Simulation summary

formula, space group, system, functional, remark, result
orthorhombic Ca2GeP2, Cmc21, -, r2SCAN meta-GGA, -, energy above hull (E_hull) 89 meV atom⁻¹; E_coh per atom 3.90 eV/atom; volumetric mass density 3.17 g/cm³
Na2TlHoBr6, R3, -, r2SCAN+rVV10, -, E(VB) − E(VB−1) 0.59 eV
monoclinic C6H6N6S, P21/c, -, r2SCAN+rVV10 shifted to the HSE06 gap, -, static refractive index n(0) 1.79; high-frequency dielectric constant ε_∞ 3.19; real refractive index (589 nm) 1.82; long-wavelength refractive-index anisotropy 0.226; Δn at 589 nm 0.242; Abbe number V_d 30
orthorhombic ordered Ba0.25Sr0.75O, Cmmm, p-type carriers, r2SCAN with spin–orbit coupling, -, thermoelectric power at 900 K and a carrier density of 1e+18 cm⁻³ 864 uV/K; thermoelectric power at 900 K and a carrier density of 1e+19 cm⁻³ 666 uV/K; thermoelectric power at 900 K and a carrier density of 1e+20 cm⁻³ 468 uV/K; thermoelectric power at 900 K and a carrier density of 1e+21 cm⁻³ 276 uV/K
tetragonal CoPd2Au, P4/mmm, -, r2SCAN with spin–orbit coupling, -, Co orbital moment for magnetization along the c axis 0.113 μ_B; Pd orbital moment for magnetization along the c axis 0.024 μ_B; orbital moment of Co for a-axis magnetisation 0.095 μ_B; orbital moment of Pd for a-axis magnetisation 0.018 μ_B
amorphous SiO2 with a Mg3Hf overlayer, -, -, r2SCAN with HSE06 band edges, a learned potential made the glass; doubtful, p-SBH 6.01 eV
monoclinic Cd2Si2As3P, C2, -, HSE06 with spin–orbit coupling, -, undoped Seebeck coefficient at 900 K -319 uV/K
GaP(100)/LaScO3(100) junction, -, -, r2SCAN+rVV10 with HSE06 band edges, -, valence band offset of GaP with respect to LaScO3 3.03 eV; conduction band offset of GaP with respect to LaScO3 -0.59 eV
AlVW2O8, P2/c, -, r2SCAN+U, -, m*_DOS (electrons) 4.4 m0; effective density of states for electrons at T = 300 K 2.3e+20 cm^-3; energy distance to the next-lowest conduction band with the same spin orientation 0.00 eV; hole eff. mass 6.1 m0; valence-band density-of-states effective mass 7.7 m0; valence-band effective DOS at 300 K 5.3e+20 cm^-3
orthorhombic Ca2TaN3, Cmc21, -, r2SCAN meta-GGA, -, stiffness coefficient c44 79.0 GPa; stiffness coefficient c55 70.0 GPa; stiffness coefficient c66 22.5 GPa
YScS3, Pnma, at 600 K, r2SCAN meta-GGA, -, phonon frequency below which 50% of the heat is carried 71 cm⁻¹; phonon frequency below which 90% of the heat is carried 223 cm⁻¹
triclinic Cs4U3Mo3O20, P1, -, r2SCAN meta-GGA, -, E(VB) − E(VB−1) 0.07 eV